1. Na$_{2}$BaCaCl$_{6}$ (R3, #146): r2SCAN+rVV10 hole effective mass in the ab plane 12 m₀, hole mass parallel to the c-axis 5.8 m₀
2. Ba3Fe2HfO8 (P-3m1): r2SCAN+U hole effective mass in the ab plane 30 m₀, hole mass parallel to the c-axis 2.5 m₀
3. C13H19NO2 (P-1): r2SCAN+rVV10 hole effective mass along [100] 9.2 m₀, effective hole mass parallel to b 24 m₀
4. monoclinic AlNbO4 (C2/m): DFT (r2SCAN) effective hole mass parallel to b 3.1 m₀, hole mass 13° off the ab-plane normal 3.9 m₀, hole mass 13° off the a-axis 6.5 m₀
5. InTi$_{2}$I$_{6}$ (C2, #5): r2SCAN+U+rVV10 hole eff. mass (21° from c) 5.8 m₀, effective hole mass parallel to b 6.1 m₀, m$_{h}$ at 21° to the (100) plane normal 16 m₀
6. RbBa$_{2}$Mn$_{2}$F$_{11}$ (I4/mmm, #139): r2SCAN+U hole effective mass in the ab plane 13 m₀
7. CdBrCl (P3m1, #156): r2SCAN+rVV10 hole effective mass in the ab plane 1.3 m₀, hole mass parallel to the c-axis 11 m₀
8. Fr2Ag2TiSe4 (C222): r2SCAN+rVV10 hole effective mass along [100] 0.53 m₀, hole mass parallel to the c-axis 0.61 m₀